{"formula": "orthorhombic La6MgZn5", "sg": "Immm, No. 71", "xc": "r²SCAN", "field gradient Vzz (Mg) [×10²¹ V/m²]": -0.12, "field gradient's asymmetry (Mg)": 0.28, "quadrupole coupling size (Mg) [MHz]": 0.591, "highest NQR line (Mg) [MHz]": 0.175}
{"formula": "K2CaUTe4", "sg": "P2/m", "xc": "r²SCAN+rVV10", "nearest neighbours (U–Te) [Å]": 3.03, "nearest neighbours (Ca–Te) [Å]": 3.17, "nearest neighbours (K–Te) [Å]": 3.44}
{"formula": "rhombohedral PbMn3(BO3)4", "sg": "R32, No. 155", "xc": "r²SCAN+U", "formation energy [eV per atom]": -2.22}
{"formula": "BL CrOBr", "xc": "r²SCAN+rVV10", "remark": "this method failed a lab check: normal stiffness", "normal stiffness [GPa/nm]": 47.7}
{"formula": "rhombohedral Ce2TeF4", "sg": "R-3m, No. 166", "xc": "r²SCAN+U shifted to the HSE06 gap", "refractive index at long wavelengths": 2.12, "electronic permittivity": 4.47, "refractive index at 589 nm": 2.21, "birefringence at long wavelengths": 0.055, "birefringence at 589 nm": 0.052, "Abbe number": 14}
{"formula": "triclinic C4H11NO6P2", "sg": "P-1, No. 2", "xc": "r²SCAN+rVV10", "energy above hull [meV/atom]": 91, "cohesive energy [eV/atom]": 4.45, "density [g/cm³]": 1.90}
{"formula": "YZn", "sg": "Cmcm", "xc": "r²SCAN", "interband ε2 (3 eV)": 5.8, "interband ε2 (5 eV)": 7.8}
{"formula": "monoclinic Mg2Cd5STe6", "sg": "Cm, No. 8", "case": "+2% uniaxial strain along [010]", "xc": "PBEsol", "computed band gap [eV]": 0.95}
{"formula": "tetragonal Cu5Zn4In", "sg": "P4/mmm, No. 123", "xc": "rev-vdW-DF2", "density of states within about 0.2 eV of the Fermi level [states/eV per atom]": 0.227}
{"formula": "orthorhombic Sr2ZrO4", "sg": "Pbam, No. 55", "case": "O self-interstitial, in the growth that favours it most", "xc": "r²SCAN with HSE06 band edges", "remark": "further charges may be stable", "formation energy with Fermi level at valence band top (charge +1) [eV]": 0.39, "formation energy with Fermi level at valence band top (charge 0) [eV]": 1.42, "formation energy with Fermi level at valence band top (charge -1) [eV]": 3.68, "formation energy with Fermi level at valence band top (charge -2) [eV]": 5.76}
{"formula": "La(CN2)F", "sg": "P21/m", "xc": "r²SCAN", "highest polar longitudinal frequency [cm-1]": 2182}
{"formula": "Y5Co2Te2", "sg": "Cmcm", "xc": "r²SCAN+rVV10", "log moment slope with log volume": 0.82, "hydrostatic bulk modulus [GPa]": 65.9}
{"formula": "hexagonal WMo3Te2Se6", "sg": "P-6m2, No. 187", "xc": "r²SCAN+rVV10", "remark": "without LO-TO splitting", "highest zone-center phonon [cm⁻¹]": 349}
{"formula": "orthorhombic BaPt3Al5", "sg": "Cmcm, No. 63", "xc": "r²SCAN", "bulk modulus [GPa]": 109}
{"formula": "monoclinic Sr2W2N5", "sg": "C2/m, No. 12", "xc": "PET-OMAD-S (machine-learned potential)", "bulk modulus [GPa]": 115}
{"formula": "NbWCN", "sg": "Pm", "xc": "PBEsol", "volume [Å³ per atom]": 12.6}